With r²SCAN+U shifted to the HSE06 gap, we obtain for monoclinic BaCoTe₂O₈ [C2/m] a n (λ = 589 nm, E at 41° to a) of 1.91, a refractive index at 589 nm in a direction 3° from the b axis of 1.91 and a principal index of refraction at λ = 589 nm with vibration direction 47° from c of 1.99.

With r2SCAN meta-GGA, we obtain for Rb3BiSb2O6 [P-3m1] a distance to the convex hull of 0.0 meV per atom, an E_coh of 3.81 eV/atom, a density ρ of 5.34 g/cm³ and a formation enthalpy with spin-orbit coupling of -1.537 eV/atom.